Computed values

Formula & Space group & Functional & Magnetic moment [μB/formula unit] \\
\hline
orthorhombic Ga$_2$InN$_3$ & Cmc2$_1$, no. 36 & r²SCAN & 0.00 \\
tetragonal Nb$_4$Se$_9$I$_4$ & P4/nmm, no. 129 & r2SCAN+rVV10 & 0.00 \\